crystal & symmetry & functional & result \\
\hline
monoclinic KCoMnCl₅ & C2/c & r²SCAN+U+rVV10 & Cl 3p electron count per atom (filled states) 5.7; Cl 3p-band center vs. VBM (occupied states) -2.23 eV \\
tetragonal Ca₅Mg₄Ag & P4/mmm & r2SCAN & Ag 4d electron count per atom (filled states) 9.9; occupied Ag 4d band centre relative to EF -4.83 eV \\
triclinic C₃₀H₂₄Cl₂CuN₄O₂ & P-1 & r²SCAN+rVV10 & C 2p electron count per atom (filled states) 2.7; C 2p-band center vs. VBM (occupied states) -5.40 eV; O 2p electron count per atom (filled states) 4.6; O 2p-band center vs. VBM (occupied states) -4.38 eV; Cl 3p electron count per atom (filled states) 5.6; Cl 3p-band center vs. VBM (occupied states) -1.82 eV \\
cubic GdNi₇O₁₂ & Im-3 & r²SCAN+U & Gd 5d electron count per atom (filled states) 1.1; occupied Gd 5d band centre relative to EF -3.72 eV; Gd 4f electron count per atom (filled states) 7.1; occupied Gd 4f band centre relative to EF -3.32 eV; Ni 3d electron count per atom (filled states) 8.0; occupied Ni 3d band centre relative to EF -3.96 eV \\
orthorhombic MoCo₂Ge₃ & Pmc2₁ & r2SCAN & Mo 4d electron count per atom (filled states) 5.5; occupied Mo 4d band centre relative to EF -2.23 eV; Co 3d electron count per atom (filled states) 7.9; occupied Co 3d band centre relative to EF -1.92 eV; Ge 4s electron count per atom (filled states) 1.4; occupied Ge 4s band centre relative to EF -8.79 eV \\
monoclinic LiAcPuTe₃ & P2₁/m & r²SCAN+rVV10 & Te 5s electron count per atom (filled states) 1.6; Te 5s-band center vs. VBM (occupied states) -11.72 eV; Te 5p electron count per atom (filled states) 4.5; Te 5p-band center vs. VBM (occupied states) -3.37 eV \\
orthorhombic La₂Ni₉Ga & Cmmm & r2SCAN & La 5d electron count per atom (filled states) 2.5; occupied La 5d band centre relative to EF -2.84 eV; La 4f electron count per atom (filled states) 0.3; occupied La 4f band centre relative to EF -1.82 eV; Ni 3d electron count per atom (filled states) 8.8; occupied Ni 3d band centre relative to EF -1.80 eV \\
orthorhombic RbVO₂(SO₄) & P2₁2₁2₁ & r2SCAN & O 2p electron count per atom (filled states) 4.8; O 2p-band center vs. VBM (occupied states) -2.52 eV \\
hexagonal Hf₆CuTe₂ & P-62m & r2SCAN & Hf 5d electron count per atom (filled states) 3.3; occupied Hf 5d band centre relative to EF -2.11 eV; Cu 3d electron count per atom (filled states) 9.5; occupied Cu 3d band centre relative to EF -3.94 eV; Te 5s electron count per atom (filled states) 1.5; occupied Te 5s band centre relative to EF -13.61 eV \\
monoclinic SrCa₆Rh & C2/c & r2SCAN & Rh 4d electron count per atom (filled states) 9.2; occupied Rh 4d band centre relative to EF -2.13 eV \\
rhombohedral RbNpSe₂ & R-3m & r²SCAN+rVV10 & Rb 4p electron count per atom (filled states) 6.0; Rb 4p-band center vs. VBM (occupied states) -11.85 eV; Np 6d electron count per atom (filled states) 1.9; Np 5f electron count per atom (filled states) 4.2; Np 5f-band center vs. VBM (occupied states) -0.74 eV; Se 4p electron count per atom (filled states) 4.8 \\
CsCl-type europium sulphide & - & r2SCAN & Eu 5d electron count per atom (filled states) 1.3; Eu 4f electron count per atom (filled states) 6.9; occupied Eu 4f band centre relative to EF -0.38 eV; S 3p electron count per atom (filled states) 4.7; occupied S 3p band centre relative to EF -3.66 eV \\
monoclinic NiPt₆Si₂ & C2/m & r2SCAN & Ni 3d electron count per atom (filled states) 8.9; occupied Ni 3d band centre relative to EF -1.80 eV; Pt 5d electron count per atom (filled states) 9.0; occupied Pt 5d band centre relative to EF -3.70 eV; Si 3p electron count per atom (filled states) 2.7; occupied Si 3p band centre relative to EF -5.77 eV \\
tetragonal LaCoIn₂Te & P4/mmm & r²SCAN+rVV10 & La 5d electron count per atom (filled states) 2.3; occupied La 5d band centre relative to EF -2.64 eV; La 4f electron count per atom (filled states) 0.3; occupied La 4f band centre relative to EF -1.16 eV; Co 3d electron count per atom (filled states) 8.0; occupied Co 3d band centre relative to EF -1.41 eV \\
orthorhombic Hf₆Fe₅Zn & Immm & r2SCAN & Hf 5d electron count per atom (filled states) 3.2; occupied Hf 5d band centre relative to EF -2.27 eV; Fe 3d electron count per atom (filled states) 6.9; occupied Fe 3d band centre relative to EF -1.63 eV; Zn 3d electron count per atom (filled states) 9.9; occupied Zn 3d band centre relative to EF -7.59 eV \\
NaBaYCl6 & P-31c & r²SCAN+rVV10 & Ba 5p electron count per atom (filled states) 6.0; Ba 5p-band center vs. VBM (occupied states) -10.31 eV; Y 4d electron count per atom (filled states) 1.6; Cl 3p electron count per atom (filled states) 5.6; Cl 3p-band center vs. VBM (occupied states) -0.91 eV \\
spinel CuTi₂S₄ & - & r2SCAN & Cu 3d electron count per atom (filled states) 9.6; occupied Cu 3d band centre relative to EF -2.71 eV; Ti 3d electron count per atom (filled states) 2.7; occupied Ti 3d band centre relative to EF -3.37 eV; S 3p electron count per atom (filled states) 4.7; occupied S 3p band centre relative to EF -4.13 eV \\
BaAu11Ga & C2/m & r2SCAN & Ga 4p electron count per atom (filled states) 2.6; occupied Ga 4p band centre relative to EF -4.08 eV \\
rhombohedral Na₄Sc₃UTe₈ & R-3m & r²SCAN+rVV10 & Sc 3d electron count per atom (filled states) 1.6; Sc 3d-band center vs. VBM (occupied states) -3.00 eV; U 6d electron count per atom (filled states) 2.2; U 5f electron count per atom (filled states) 3.2; U 5f-band center vs. VBM (occupied states) -0.17 eV; Te 5s electron count per atom (filled states) 1.7 \\
CuSbOS & P4/nmm & r2SCAN & Cu 3d electron count per atom (filled states) 9.8; Cu 3d-band center vs. VBM (occupied states) -2.27 eV; Sb 5s electron count per atom (filled states) 1.8; Sb 5s-band center vs. VBM (occupied states) -8.50 eV; Sb 5p electron count per atom (filled states) 1.6; Sb 5p-band center vs. VBM (occupied states) -5.79 eV \\
orthorhombic Na₃NpO₄(OH)₂ & Fdd2 & r2SCAN & Np 6d electron count per atom (filled states) 1.8; Np 6d-band center vs. VBM (occupied states) -3.03 eV; Np 5f electron count per atom (filled states) 3.6; Np 5f-band center vs. VBM (occupied states) -1.69 eV; O 2p electron count per atom (filled states) 4.7; O 2p-band center vs. VBM (occupied states) -1.88 eV \\
hexagonal Ba₃Mn₂ZrO₉ & P6₃/mmc & r²SCAN+U & O 2p electron count per atom (filled states) 5.1; O 2p-band center vs. VBM (occupied states) -2.04 eV \\
tetragonal Ta₂Co₂In & P4/mbm & r2SCAN & In 5p electron count per atom (filled states) 2.5; occupied In 5p band centre relative to EF -3.82 eV \\
orthorhombic Zr₆AgBi & Fmmm & r2SCAN & Zr 4d electron count per atom (filled states) 3.1; occupied Zr 4d band centre relative to EF -1.22 eV; Ag 4d electron count per atom (filled states) 9.7; occupied Ag 4d band centre relative to EF -5.03 eV; Bi 6s electron count per atom (filled states) 1.6; occupied Bi 6s band centre relative to EF -11.72 eV \\
NaPu2F6 & I4/mmm & r²SCAN+U & Pu 6d electron count per atom (filled states) 0.8; occupied Pu 6d band centre relative to EF -8.34 eV; Pu 5f electron count per atom (filled states) 5.6; occupied Pu 5f band centre relative to EF -1.42 eV; F 2p electron count per atom (filled states) 5.5; occupied F 2p band centre relative to EF -7.72 eV \\
rhombohedral Ba₂RhZn & R3m & r²SCAN+rVV10 & Ba 5p electron count per atom (filled states) 6.0; occupied Ba 5p band centre relative to EF -14.15 eV; Rh 4d electron count per atom (filled states) 9.0; occupied Rh 4d band centre relative to EF -1.93 eV; Zn 3d electron count per atom (filled states) 10; occupied Zn 3d band centre relative to EF -7.27 eV \\
Pt6InSn & P4/mmm & r2SCAN & Pt 5d electron count per atom (filled states) 9.0; occupied Pt 5d band centre relative to EF -3.21 eV; In 5s electron count per atom (filled states) 1.2; occupied In 5s band centre relative to EF -6.23 eV; In 5p electron count per atom (filled states) 2.1; occupied In 5p band centre relative to EF -4.74 eV \\
KCuPaS4 & P21/m & r2SCAN & K 3p electron count per atom (filled states) 6.0; occupied K 3p band centre relative to EF -13.83 eV; Cu 3d electron count per atom (filled states) 9.5; occupied Cu 3d band centre relative to EF -2.87 eV; Pa 6d electron count per atom (filled states) 2.7; Pa 5f electron count per atom (filled states) 1.7 \\
Ba2Cu2PaS5 & C2/m & r2SCAN & Ba 5p electron count per atom (filled states) 6.0; Ba 5p-band center vs. VBM (occupied states) -14.13 eV; Cu 3d electron count per atom (filled states) 9.7; Cu 3d-band center vs. VBM (occupied states) -3.27 eV; Pa 6d electron count per atom (filled states) 2.8; Pa 5f electron count per atom (filled states) 1.8 \\
tetragonal TiNbMnFe & P4mm & r2SCAN & Ti 3d electron count per atom (filled states) 2.9; occupied Ti 3d band centre relative to EF -1.91 eV; Nb 4d electron count per atom (filled states) 4.3; occupied Nb 4d band centre relative to EF -2.69 eV; Mn 3d electron count per atom (filled states) 6.0; occupied Mn 3d band centre relative to EF -1.57 eV \\
orthorhombic MgIn₆Ga₂ & Immm & r2SCAN & In 5s electron count per atom (filled states) 1.2; occupied In 5s band centre relative to EF -4.98 eV; In 5p electron count per atom (filled states) 1.9; occupied In 5p band centre relative to EF -3.33 eV; Ga 4s electron count per atom (filled states) 1.3; occupied Ga 4s band centre relative to EF -5.47 eV \\
rhombohedral Ag₆Zn₂Al₃ & R-3m & r2SCAN & Ag 4d electron count per atom (filled states) 9.8; occupied Ag 4d band centre relative to EF -5.42 eV; Zn 3d electron count per atom (filled states) 10; occupied Zn 3d band centre relative to EF -7.78 eV; Al 3p electron count per atom (filled states) 2.4; occupied Al 3p band centre relative to EF -4.07 eV \\